Computed values

Compound & Space group & Theory & Formation energy [eV per atom] \\
\hline
Mn2UNpO8 & Cmmm & r2SCAN+U & -2.84 \\
C15H17N3O & P-1 & r2SCAN+rVV10 & -0.10 \\